Computed values

At the r²SCAN level, In7Si (space group R3m) shows a magnetic moment of 0.00 μB per formula unit.